DFT results

compound & symmetry & system & theory & remark & result \\
\hline
K2LiBO3 & C2 & - & r2SCAN meta-GGA & signs depend on the cell's orientation & piezoelectric stress constant (e$_{34}$) -0.01 C m⁻²; piezoelectric stress constant (e$_{36}$) -0.14 C m⁻² \\
Fe$_{11}$Si$_{5}$ & Pm$\bar{3}$m & Pt$_\text{Fe}$ defect (next to 3 Fe and 5 Si), 1 out of 22 & DFT (PBEsol) & - & average DOS within approximately ±0.4 eV of the Fermi level 0.745 states/eV per atom; near-E$_{F}$ spin polarization 32.67 %; net spin magnetisation per cell 26.47 μ_B; maximum spin magnetic moment on a single atom 2.621 μ_B \\
NaMn(CN)3 & R-3 & - & r2SCAN meta-GGA & - & in-plane electron effective mass m*$_{ab}$ 1.4 m_0; m$_{e}$* along c 2.9 m_0 \\
TlCuF$_{5}$ & C2/c & - & r2SCAN+U & - & net magnetization 0.00 μB/atom \\
Cs2RbCu2Br6 & C2/m & - & HSE06 hybrid DFT & - & largest absolute integrated magnetization in any Cu atomic sphere 0.29 μ_B \\
ordered Cd$_{0.75}$Zn$_{0.25}$Te & I$\bar{4}$2m & - & HSE06 + spin-orbit coupling & - & undoped thermopower S at 900 K with relaxation time inversely proportional to the DOS -797 μV K⁻¹ \\
CuSc$_{5}$S$_{8}$ & F$\bar{4}$3m & - & r2SCAN meta-GGA & - & max. longitudinal piezo coefficient e 0.08 C m⁻²; maximum longitudinal piezoelectric coefficient d$_{33}$* 1.2 pC/N; maximum shear piezoelectric coefficient d 2.1 pC/N; unsigned hydrostatic piezo coefficient d$_{h}$ 0.0 pC/N; largest longitudinal open-circuit electric field per unit uniaxial stress 9.4 mV m/N; square of the maximum thickness-mode electromechanical coupling factor 0.0 % \\
Zr3Ir7Si4 & C2/m & - & r2SCAN meta-GGA & metallic, and in good metals electrons carry most of the heat & Pugh ratio (K/G) 2.08; longitudinal elastic wave velocity (v$_{l}$) 5.53 km/s; transverse acoustic velocity 2.99 km/s; average speed of sound 3.34 km/s; Debye temperature θ$_{D}$ 400 K; κ$_{ph}$,min 1.0 W/(m·K) \\
monoclinic La$_{2}$SiO$_{5}$ & - & - & r2SCAN meta-GGA & - & vibrational free energy F$_{vib}$ at T = 50 K 69 meV per atom; vibrational free energy F$_{vib}$ at T = 100 K 67 meV per atom; vibrational free energy F$_{vib}$ at T = 200 K 57 meV per atom; vibrational free energy F$_{vib}$ at T = 298 K 39 meV per atom; vibrational free energy F$_{vib}$ at T = 600 K -52 meV per atom; vibrational free energy F$_{vib}$ at T = 1000 K -226 meV per atom \\
HgTiTeO$_{6}$ & P$\bar{3}$1c & - & r2SCAN meta-GGA & - & effective mass of electrons 0.41 m_0 \\
Tl$_{3}$PaF$_{8}$ & Pm$\bar{3}$m & - & r2SCAN + spin-orbit coupling & - & r2SCAN gap with SOC 3.35 eV \\
La6SeBr8 & R-3 & - & r2SCAN+rVV10 & - & absorptive part of the interband relative permittivity at 3 eV 3.0; absorptive part of the interband relative permittivity at 5 eV 0.64 \\
Cs4TeI2 & Cmmm & - & r2SCAN+rVV10 & - & bulk modulus B 5 GPa \\
scheelite-type HfGeO$_{4}$ (001)/rhombohedral InBO$_{3}$ (10$\bar{1}$4) heterojunction & - & - & r2SCAN+rVV10 with HSE06 band edges & - & VBM of HfGeO$_{4}$ relative to InBO$_{3}$ -0.57 eV; CBM of HfGeO$_{4}$ relative to InBO$_{3}$ 0.91 eV \\
Ti$_{3}$V$_{2}$O$_{9}$(100) surface & C2/c & O termination above Ti & r2SCAN+U & - & outward shift δz of outer O atoms with respect to mid-slab 0.37 Å \\
WO$_{3}$ & P4/nmm & - & PET-OMAD-S (machine-learned potential) & - & structural energy difference relative to the P21/c form 4.21 meV per atom \\
N$_{2}$SI$_{2}$ & P2$_{1}$/c & atomically thin sheet, 2-layer-thick film & rev-vdW-DF2 & - & valence band maximum below the vacuum level 5.62 eV \\
Sn$_{5}$P$_{12}$S$_{5}$ & Pm & - & HSE06 hybrid DFT & - & calculated direct band gap 0.79 eV \\
Er4YAl15 & R-3m & - & r2SCAN meta-GGA & - & hyperbolic bandwidth 0.00 eV; interband ε$_{2}$ averaged over 800–2500 nm 42 \\
Heusler Fe$_{2}$VSi(110) surface & - & - & r2SCAN meta-GGA & - & E$_{surf}$ 2.39 J m-2 \\
Tb$_{3}$GaO$_{6}$ & Cmc2$_{1}$ & - & r2SCAN meta-GGA & - & Tb root mean square displacement (1D RMSD) at 298 K 0.064 Å; Ga root mean square displacement (1D RMSD) at 298 K 0.066 Å; O root mean square displacement (1D RMSD) at 298 K 0.076 Å \\
Er$_{3}$CrS$_{6}$ & Pnnm & - & r2SCAN meta-GGA & - & Er root mean square displacement (1D RMSD) at 0 K 0.033 Å; Cr root mean square displacement (1D RMSD) at 0 K 0.041 Å; S root mean square displacement (1D RMSD) at 0 K 0.048 Å \\
Y4BiP2 & Cmcm & - & r2SCAN+rVV10 & - & calculated band gap with SOC 0.00 eV \\
amorphous Si59Sr23Ca18 oxide & - & - & r2SCAN+rVV10 & a learned potential made the glass & gravimetric density 3.091 g/cm^3; Young's modulus 65.199 GPa; mean cationic coordination number ⟨CN⟩ 5.026; mean bond distance 2.100 Å; formation energy per atom -3.165 eV per atom \\